DFT results

r²SCAN+U predicts that ScTiO3 (R-3) has a hole mass (in the ab plane) of 9.6 m_e.
DFT (r2SCAN) predicts that Cd3(AsO4)2 (P21/c) has a hole mass (at 16° from [10−1]) of 2.4 m_e, a hole mass (at 3° from [101]) of 5.6 m_e and a hole mass (along b) of 14 m_e.